{"compound": "hexagonal AgPt4La", "space_group": "#187", "method": "PET-MAD-S 1.6 (machine-learned potential)", "conventional cell volume (6 atoms) [Å³]": 113.8}
{"compound": "tetragonal Au5IrCr2", "space_group": "#139", "method": "OFR2", "cell volume V (16 atoms) [Å³]": 255.5}
{"compound": "rhombohedral AlGa4P2As3", "space_group": "#160", "method": "PET-OMAD-S (machine-learned potential)", "unit-cell volume (hexagonal axes) [Å³]": 650.9, "number of formula units Z": 3, "volume per atom [Å³]": 21.70}
{"compound": "tetragonal GaInTeO6", "space_group": "#102", "method": "HSE06", "volume of the conventional unit cell (Z = 2) [Å³]": 203.2, "volume per atom [Å³]": 11.29}
{"compound": "monoclinic PbRu2Si", "space_group": "#4", "method": "PBEsol", "volume of the unit cell (8 atoms) [Å³]": 127.5}
{"compound": "orthorhombic PdBaP2", "space_group": "#63", "method": "r2SCAN", "volume of the conventional unit cell [Å³]": 367.7, "number of atoms in the cell": 16}
{"compound": "tetragonal Pt4RhMn3", "space_group": "#139", "method": "r2SCAN", "unit cell volume [Å³]": 234.1, "number of formula units Z": 2}
{"compound": "monoclinic ZnMgSi2O6", "space_group": "#8", "method": "MACE-MPA-0 (machine-learned potential)", "conventional cell volume [Å³]": 217.3, "number of atoms in the cell": 20}
{"compound": "W3Ta2C5", "space_group": "P-6m2", "method": "r²SCAN-L", "cell volume V (Z = 1) [Å³]": 109.4}
{"compound": "orthorhombic ordered Sn0.5Si0.5O2", "space_group": "#31", "method": "PBEsol", "cell volume V [Å³]": 119.3, "number of atoms in the cell": 12}
{"compound": "monoclinic Mo4TaTi", "space_group": "#10", "method": "PET-OMAD-S (machine-learned potential)", "volume of the conventional unit cell [Å³]": 93.89, "number of formula units Z": 1, "volume per atom [Å³]": 15.65}
{"compound": "K4CrPtF12", "space_group": "R-3m", "method": "PBE", "unit cell volume (hexagonal axes, Z = 3) [Å³]": 911.7}
{"compound": "orthorhombic CdBe4Po3Te2", "space_group": "#44", "method": "r2SCAN", "unit cell volume [Å³]": 527.4, "number of formula units Z": 2, "volume per atom [Å³]": 26.37}
{"compound": "orthorhombic Ga3Au6Nb2Ta", "space_group": "#65", "method": "HSE03", "unit cell volume (Z = 2) [Å³]": 410.6, "volume per atom [Å³]": 17.11}
{"compound": "NaN3", "space_group": "I4/mcm", "method": "PBEsol", "unit-cell volume [Å³]": 199.8, "number of formula units Z": 4}
{"compound": "cubic CdNb12Sb3", "space_group": "#202", "method": "r2SCAN", "unit-cell volume [Å³]": 1182, "number of atoms in the cell": 64}
{"compound": "trigonal Cd3Ba2P", "space_group": "#164", "method": "r2SCAN", "volume of the unit cell [Å³]": 205.2, "number of formula units Z": 1}
{"compound": "orthorhombic CuF2", "space_group": "#61", "method": "r2SCAN", "unit cell volume [Å³]": 131.6, "number of formula units Z": 4}
{"compound": "tetragonal MgSe", "space_group": "#136", "method": "r2SCAN", "cell volume V (Z = 4) [Å³]": 219.2}
{"compound": "orthorhombic PtSrH4", "space_group": "#71", "method": "r2SCAN", "unit cell volume [Å³]": 147.9, "number of formula units Z": 2}
{"compound": "trigonal MgScB", "space_group": "#164", "method": "r2SCAN", "unit-cell volume (12 atoms) [Å³]": 199.6}
{"compound": "Y5N4", "space_group": "R-3m", "method": "r2SCAN", "volume of the conventional unit cell (hexagonal axes) [Å³]": 452.5, "number of formula units Z": 3, "volume per atom [Å³]": 16.76}
{"compound": "wurtzite ZnS", "method": "LDA", "conventional cell volume [Å³]": 74.33, "number of atoms in the cell": 4}
{"compound": "hexagonal Ge", "space_group": "#194", "method": "PBEsol", "cell volume [Å³]": 74.55, "number of atoms in the cell": 4, "volume per atom [Å³]": 18.64}
{"compound": "monoclinic MoTiI2Cl4", "space_group": "#5", "method": "r²SCAN+U+rVV10", "unit cell volume [Å³]": 475.4, "number of formula units Z": 2}
{"compound": "orthorhombic RuSi", "space_group": "#63", "method": "optB88-vdW", "unit cell volume [Å³]": 120.0, "number of formula units Z": 4}
{"compound": "orthorhombic PtRb2P2", "space_group": "#63", "method": "PET-OMAD-S (machine-learned potential)", "unit cell volume [Å³]": 563.2, "number of formula units Z": 4}
{"compound": "TlAl3Te5", "space_group": "R32", "method": "r2SCAN", "cell volume V (hexagonal axes, 108 atoms) [Å³]": 3666}
{"compound": "rhombohedral AlGa2InS6", "space_group": "#146", "method": "PET-MAD-S 1.6 (machine-learned potential)", "conventional cell volume (hexagonal axes) [Å³]": 566.5, "number of formula units Z": 3}
{"compound": "monoclinic ordered Sn0.5Ge0.5O2", "space_group": "#14", "method": "rigid-ion Morse (force field)", "unit cell volume [Å³]": 127.4, "number of atoms in the cell": 12}
{"compound": "B1 SrS", "method": "WC", "unit cell volume [Å³]": 214.9, "number of formula units Z": 4}
{"compound": "orthorhombic Ag2Cu3Sr", "space_group": "#44", "method": "r2SCAN", "conventional cell volume [Å³]": 218.1, "number of formula units Z": 2}